Computed values

At the PBEsol level, Mn$_{3}$B$_{4}$ in Immm shows a unit cell volume (14 atoms) of 108.0 Å³.
According to MACE-MPA-0 (machine-learned potential), Ga$_{2}$PN in P-4m2 has a unit cell volume of 64.38 Å³, a number of formula units Z of 1 and a volume per atom of 16.10 Å³.
At the PBEsol level, TaMo$_{4}$ in I4/m shows a cell volume of 157.3 Å³, a number of atoms in the cell of 10 and a volume per atom of 15.73 Å³.
According to LDA, SrAg2Se2 in P-3m1 has a unit-cell volume of 115.7 Å³ and a number of formula units Z of 1.
At the r²SCAN+U+rVV10 level, Rb3NaMnCl6 in R-3m shows a unit cell volume (hexagonal axes, 33 atoms) of 1020 Å³.
According to PBEsol, Si$_{3}$CGe$_{2}$ in P3m1 has a cell volume V (6 atoms) of 104.8 Å³ and a volume per atom of 17.47 Å³.
At the r2SCAN level, Mg$_{6}$MnO$_{8}$ in Fm-3m shows a unit-cell volume of 585.0 Å³ and a number of formula units Z of 4.
According to r2SCAN, wolframite-type manganese(II) molybdate has a cell volume V (Z = 2) of 134.0 Å³.
At the r²SCAN+U level, CdFeIn$_{4}$O$_{8}$ in F-43m shows a unit cell volume of 753.8 Å³ and a number of atoms in the cell of 56.
According to r²SCAN+rVV10, LaY$_{2}$ScBi$_{4}$ in P2/m has a volume of the conventional unit cell of 251.7 Å³ and a number of formula units Z of 1.
According to MACE-MPA-0 (machine-learned potential), Sr$_{3}$Al$_{2}$As$_{4}$ in C2/c has a unit cell volume (Z = 4) of 979.5 Å³.
At the r2SCAN level, Sc$_{5}$AgIn$_{6}$ in Immm shows a unit-cell volume of 527.8 Å³ and a number of atoms in the cell of 24.
According to HSE06, CoNiAgIr in Pmm2 has a unit cell volume (Z = 1) of 57.41 Å³.
At the PBEsol level, WV$_{3}$C$_{4}$ in P-6m2 shows a unit cell volume of 74.86 Å³, a number of atoms in the cell of 8 and a volume per atom of 9.357 Å³.
At the rigid-ion Morse (force field) level, Ba$_{4}$Zr$_{3}$SnO$_{12}$ in P4/mmm shows a unit cell volume (Z = 1) of 292.1 Å³.
According to PET-MAD-S 1.6 (machine-learned potential), SrYPt$_{2}$ in Amm2 has a unit cell volume of 192.2 Å³ and a number of atoms in the cell of 8.